First-principles data

Ga$_{2}$Ru$_{4}$MnGe$_{6}$ (space group I4$_{1}$22), double counting: fixed, bands: r2scan, kelvin: 600 / r2SCAN+DMFT at 600 K with a fixed double counting, paramagnetic, with an assumed rate for phonons / ρ(T = 600 K) calculated within DMFT: 554 uOhm cm
KSbB$_{2}$O$_{6}$ (space group Cc) / DFT (r2SCAN) / rate of change of the band gap with pressure: 128 meV/GPa / calculated band-gap deformation potential dE_g/d ln V: -7.18 eV / modulus of hydrostatic compression: 55.9 GPa
HfPd5Au6 (space group Immm) / DFT (r2SCAN) / ρλ along the worst axis: 16.8 ×10⁻¹⁶ Ω m²
RhRu$_{2}$Zr$_{3}$ (space group P4/mmm), Mössbauer signal from 99Ru nuclei / DFT (r2SCAN) / isomeric shift of ruthenium referred to Ru metal: -0.06 mm/s / ruthenium nuclear quadrupole coupling e²Qq: 0.02 mm/s
HfNa$_{2}$BaSe$_{3}$S (space group Cm) / AM05 / hole effective mass (harmonic mean over directions): 0.944 m_e
AcKS$_{2}$ (space group R$\bar{3}$m) / r2SCAN+rVV10 / electric field gradient V$_{zz}$ at S: 0.21 ×10²¹ V/m² / quadrupole asymmetry parameter for sulfur: 0.00 / absolute value of the nuclear quadrupole coupling constant of sulfur: 0.344 MHz / highest zero-field quadrupole resonance frequency of the S nuclei: 0.172 MHz
TiAl3-type Ga$_{3}$Hf, (112) surface, terminated by Ga3Hf over Ga3Hf / DFT (r2SCAN) / work function φ: 3.98 eV
Li2Cu2Al (space group R-3m) / DFT (r2SCAN) / crystal density: 4.32 g/cc / signed distance to the hull of all other phases (positive above): 23 meV atom⁻¹ / crystal binding energy relative to isolated atoms: 3.05 eV/atom / total DOS at the Fermi energy: 0.32 per eV per atom
Eu4MgC3P2 (space group Pnma), (010) surface / DFT (r2SCAN) / meta-GGA (r2SCAN) adsorption energy for *N: 0.18 eV
Cu$_{2}$BaP$_{2}$S$_{6}$ (space group P$\bar{1}$), p-type carriers / r2SCAN + SOC / thermopower S with 1e+18 carriers/cm³ at 300 K: 657 μV K⁻¹ / thermopower S with 1e+19 carriers/cm³ at 300 K: 460 μV K⁻¹ / thermopower S with 1e+20 carriers/cm³ at 300 K: 272 μV K⁻¹ / thermopower S with 1e+21 carriers/cm³ at 300 K: 105 μV K⁻¹
CdS0.75Te0.25/In0.375Al0.3125Ga0.3125As on InP(110) / HSE06 + SOC / valence band step from the second layer to the first layer: -0.557 eV / calculated E$_{g}$(first layer): 1.38 eV / calculated E$_{g}$(second layer): 1.08 eV
CuRu$_{2}$W (space group Fm$\bar{3}$m) / DFT (r2SCAN) / density of states within about 0.2 eV of the Fermi energy: 1.057 states/eV per atom / mean Fermi velocity ⟨v$_{F}$⟩: 3.117 10⁵ m/s / free-carrier plasma energy averaged over all directions: 5.252 eV / orientation-averaged ρλ product: 6.470 10⁻¹⁶ Ω m²
C$_{18}$H$_{15}$NO$_{3}$ (space group P$\bar{1}$) / r2SCAN+rVV10 / ΔH$_{f}$: -0.17 eV/atom
Mn$_{6}$ZrGe$_{6}$ (space group P6/mmm), dilute Ga dopant / DFT (r2SCAN) (remark: it replaces Ge; with a chemical potential of 0.0 eV for the replaced atom) / heat of solution with respect to the pure elemental solute: -0.13 eV
LaCa$_{2}$Sb$_{2}$ (space group P$\bar{3}$m1) / r2SCAN+rVV10 / plasma frequency: 2.35 eV / root-mean-square Fermi velocity: 3.22 ×10⁵ m/s / ρ$_{0λ}$ product: 30.2 ×10⁻¹⁶ Ω m² / lowest plasma frequency ω$_{p}$: 1.32 eV / ω$_{p}$,max: 2.72 eV / ρλ product along the best axis: 23.0 ×10⁻¹⁶ Ω m²
MnP-type PdSi / PBEsol+DMFT at 600 K with a fixed double counting, paramagnetic / charge gap of the paramagnetic DMFT solution: 0.0 eV / correlation-induced mass enhancement calculated with DMFT: 1.00 / DMFT Sommerfeld coefficient C$_{el}$/T per formula unit: 1.1 mJ/(mol K²) / largest DMFT instantaneous local moment m$_{inst}$ along the spin quantisation axis: 0.77 Bohr magnetons / largest long-lived local moment of the paramagnet along a single axis from dynamical mean-field theory: 0.00 Bohr magnetons [measured: band gap = 0 eV (B31, a metal, no gap)]
BiRb$_{3}$O$_{3}$ (space group P2$_{1}$3), T/K = 300 / DFT (r2SCAN) / percentage ratio of third-order to harmonic forces under classical thermal sampling: 25 / 100 × τ$_{4ph}$⁻¹/τ$_{total}$⁻¹ for heat-carrying modes: 19 / wave-like tunneling share of κ$_{L}$ in percent: 28
VPb$_{2}$Br$_{6}$ (space group R$\bar{3}$) / r2SCAN+U+rVV10 / unsigned on-site spin magnetic moment (V, w/ SOC): 2.55 Bohr magnetons
Cs2PtCl4 (space group P4/mmm), (110) surface, ending in half a plane of Cs over Cl / r2SCAN+rVV10 / mean in-plane tensile surface stress: 0.0 N/m
Zn$_{2}$SeTe (space group I$\bar{4}$2d) / PET-OMat-S (machine-learned potential) / polycrystalline shear modulus in the Voigt-Reuss-Hill approximation: 23.60 GPa / Hill Young's modulus E$_{H}$: 60.82 GPa / C11: 67.66 GPa / C12: 37.63 GPa / C13: 38.36 GPa / C33: 67.51 GPa
PdPt2Sb2 (space group R-3m) / DFT (PBEsol) / minimum optical phonon frequency ω$_{min}$ at the Γ point (imaginary modes negative): 75.37 cm-1
K2SrCu(NO2)6 (space group Fmmm), (001) surface, ending in N over 2 O, from the bulk band edges / hybrid DFT (HSE06) / conduction band minimum below the vacuum level: 3.64 eV
Al$_{3}$GaAu$_{2}$Ca$_{2}$ (space group Cm) / DFT (r2SCAN) / mean imaginary part of the interband dielectric function from 800 to 2500 nm: 23
Ti$_{3}$HfC$_{2}$N$_{2}$ (space group P4/mmm) / GFN1-xTB (tight binding) / cell volume per atom: 10.0 Å3/atom
MoRhPd4 (space group P2/m) / DFT (r2SCAN) / electron occupation of the 4d subshell per molybdenum atom: 5.0 / band center ε_4d − E$_{F}$ of occupied Mo states: -3.03 eV / electron occupation of the 4d subshell per rhodium atom: 8.2 / band center ε_4d − E$_{F}$ of occupied Rh states: -2.83 eV / electron occupation of the 4d subshell per palladium atom: 9.2 / band center ε_4d − E$_{F}$ of occupied Pd states: -3.04 eV
Sc5AgIn6 (space group Immm) / DFT (r2SCAN) / average Bader volume of Sc: 13.5 Å³ / average Bader volume of Ag: 22.5 Å³ / average Bader volume of In: 29.0 Å³
Pt$_{6}$LaCa$_{8}$ (space group R$\bar{3}$) / r2SCAN+rVV10 / magnetic moment per atom: 0.00 μ_B/atom
KNb(PO4)2 (space group C2/c) / DFT (r2SCAN) / average phonon frequency of the K atoms: 128 cm-1 / average phonon frequency of the Nb atoms: 268 cm-1 / average phonon frequency of the P atoms: 626 cm-1 / average phonon frequency of the O atoms: 501 cm-1
C$_{17}$H$_{17}$ClN$_{2}$O$_{2}$ (space group Pc) / r2SCAN+rVV10 / effective mass of electrons along the crystallographic b axis: 18 m_e / electron effective mass along c: 26 m_e
Ag2CuAsO4 (space group P1), Ag vacancy, site 1a at 0.17 0.75 0.53, in the growth that favours it most / r2SCAN with HSE06 band edges (remark: further charges may be stable) / formation energy at the VBM for charge state -1: 1.23 eV
Nb$_{4}$Ba$_{5}$O$_{15}$ (space group P$\bar{3}$m1), T/K = 300 / DFT (r2SCAN) / lattice thermal conductivity along the a axis: 2.9 W/m-K / lattice contribution to the b-axis thermal conductivity: 2.9 W/m-K / lattice thermal conductivity κ$_{l}$ in the c direction: 2.1 W/m-K
LaOSe (space group Cmce) / DFT (r2SCAN) / elastic tensor component C$_{44}$: 66.0 GPa / elastic tensor component C$_{55}$: 30.1 GPa / elastic tensor component C$_{66}$: 29.3 GPa